Simulation summary

r2SCAN gives GeO2 (C2/c) an E_hull of 89 meV atom⁻¹, an energy of cohesion of 4.92 eV per atom and a calculated density of 4.41 g/cm3. In the lab, GeO2 (rutile, P42/mnm) shows a cohesive energy of 340.9 kcal/mol. In the lab, GeO2 (tetragonal, P42/mnm) shows a density of 6.239 g/cm³ (298 K).
r2SCAN gives Cr4Mn5Al (P4/mmm) a reflectivity (450 nm) of 43 %, a reflectivity (550 nm) of 42 %, a reflectivity (633 nm) of 42 % and a reflectivity (650 nm) of 42 %.